{"compound": "Ca2AgZn3Al4 intermetallic", "space_group": "P-4m2, No. 115", "method": "r2SCAN", "N(E_F) [per eV per atom]": 0.36}
{"compound": "BiInO2", "space_group": "P63/mmc", "method": "r2SCAN", "N(E_F) [per eV per atom]": 0.13}
{"compound": "La12Ni6Si (lanthanum nickel silicide)", "space_group": "Im-3, No. 204", "method": "r2SCAN", "N(E_F) [per eV per atom]": 1.03}
{"compound": "Y4Mo2Al3C3 (yttrium molybdenum aluminum carbide)", "space_group": "C2/c, No. 15", "method": "r2SCAN", "N(E_F) [per eV per atom]": 0.46}